Crystal & Space group & Method & Result \\
\hline
Na3Mn2BiO6 & C2 & EV93 & total magnetic moment per formula unit 0.00 μB \\
Mg3ZnS4 & Pmn21 & r2SCAN+rVV10 & total spin moment per formula unit 0.00 μB \\